Calculated properties

Hf2GePtS8 in C2/m / MACE-MPA-0 (machine-learned potential) / conventional cell volume 525.2 Å³ / number of atoms in the cell 24 / volume per atom 21.88 Å³
F in Cmce / PET-MAD-S 1.6+D3(BJ) (machine-learned potential) (remark: doubtful: it relaxed to a cell whose proportions differ from the given one's by over 8%) / unit-cell volume 115.9 Å³ / number of atoms in the cell 8
LaRu2Ge2 in I4/mmm, #139 / SevenNet-0 (machine-learned potential) / volume of the conventional unit cell (10 atoms) 191.5 Å³
Sr2UCdO6 in Fm-3m, #225 / SevenNet-l3i5 (machine-learned potential) / volume of the unit cell (Z = 4) 639.7 Å³ / volume per atom 15.99 Å³
wurtzite GaAs in P63mc / GFN1-xTB (tight binding) / conventional cell volume (Z = 2) 96.32 Å³ / volume per atom 24.08 Å³
Mo / GGA-PBEsol / unit-cell volume 30.64 Å³ / number of atoms in the cell 2
Ca2Pt2Zn in Immm, #71 / GGA-PBEsol / unit cell volume 204.2 Å³ / number of atoms in the cell 10
KFeTiSe3 in P21/m, #11 / r²SCAN / cell volume V (12 atoms) 287.9 Å³
OsNi3B4 in Pm, #6 / GGA-PBE / volume of the unit cell 69.20 Å³ / number of formula units Z 1
Au4Be3 in I-43d, #220 / r²SCAN / conventional cell volume 393.7 Å³ / number of atoms in the cell 28 / volume per atom 14.06 Å³
ScTa2Ir9 in P4/mmm, #123 / r²SCAN / cell volume V (Z = 1) 178.7 Å³
δ-TaN in Fm-3m, #225 / RPBE / unit-cell volume 87.49 Å³ / number of formula units Z 4
B2 CaCd in Pm-3m, #221 / r2SCAN+rVV10 / unit-cell volume (Z = 1) 54.58 Å³
Ga2BAlN3As in Pm, #6 / HSE / unit-cell volume 94.58 Å³ / number of atoms in the cell 8 / volume per atom 11.82 Å³
Nb3Ta2Mo2 in R-3m, #166 / HSE / cell volume V (hexagonal axes, 21 atoms) 359.0 Å³
La2SnSe in R-3m, #166 / HSE / cell volume V (hexagonal axes, Z = 3) 386.0 Å³
Sc5Co4Sn in P4/mmm, #123 / LDA / unit cell volume (10 atoms) 154.0 Å³
La(HCO2)3 in R3m / r2SCAN+rVV10 / volume of the conventional unit cell (hexagonal axes) 409.9 Å³ / number of formula units Z 3
Ti2PtAl3 in Cmmm / vdW-DF3-opt1 / cell volume 182.6 Å³ / number of atoms in the cell 12
NdTe2 in P4/nmm, #129 / GGA-PBEsol / cell volume 176.0 Å³ / number of formula units Z 2
Zr3InN in Pm-3m, #221 / GGA-PBEsol / cell volume (5 atoms) 89.23 Å³
rhombohedral Al4C3 in R-3m, #166 / GGA-PBE / conventional cell volume (hexagonal axes) 242.5 Å³ / number of atoms in the cell 21
MgTiF6 in Fm-3m / HSE / conventional cell volume (32 atoms) 455.6 Å³
BeSiO3 in Pbcm, #57 / r²SCAN / unit cell volume (20 atoms) 209.4 Å³ / volume per atom 10.47 Å³
In6GaAs3Sb4 in Cm, #8 / SOGGA / cell volume 853.1 Å³ / number of atoms in the cell 28
Ni3GeSi2 in Pm, #6 / GGA-PBEsol / unit cell volume (Z = 2) 142.0 Å³
SbAsTeSe2 in Cm, #8 / LDA / cell volume V (Z = 4) 519.4 Å³
TaVGe2 in P21/m, #11 / r²SCAN / cell volume V 125.9 Å³ / number of formula units Z 2
Zn3BeO4 in Pmn21 / HSE / cell volume (Z = 2) 166.4 Å³
In2AlP2As in I-4m2, #119 / LDA / unit cell volume 289.9 Å³ / number of atoms in the cell 12
AuAg2Zn in I-4m2, #119 / HSE / cell volume 134.7 Å³ / number of atoms in the cell 8
Ta3Mo in Immm, #71 / r²SCAN / volume of the unit cell 138.9 Å³ / number of atoms in the cell 8